First-principles data

According to r2SCAN meta-GGA, CoRbRhS₃ (No. 11) has a cell volume V of 257.3 Å³, a number of atoms in the cell of 12 and a volume per atom of 21.44 Å³.

At the r2SCAN meta-GGA level, CuGeRh₂ (No. 225) shows a cell volume V (16 atoms) of 208.8 Å³.